Compound & Space group & Method & Remark & Result \\
\hline
amorphous Al55Si37Ti8 oxide & - & r2SCAN+rVV10 & a learned potential made the glass & density ρ 2.814 g cm⁻³; E-modulus 100.856 GPa; avg. CN of cations 4.342; average bond distance 1.754 angstrom; formation energy per atom -3.080 eV/atom \\
amorphous Fe39Co34B27 & - & DFT-r2SCAN & a learned potential made the glass & density ρ 7.64 g cm⁻³ \\
AuHg & Pm$\bar{3}$m & DFT-r2SCAN & - & density ρ 16.81 g cm⁻³; energy above the convex hull of competing phases 138 meV atom⁻¹; atomisation energy per atom 1.83 eV/atom; DOS at E$_F$ 0.35 per eV per atom \\
BaTiN2 & P4/nmm & r2SCAN+rVV10 & - & density ρ 5.61 g cm⁻³; energy above the convex hull of competing phases -118 meV atom⁻¹; atomisation energy per atom 5.78 eV/atom \\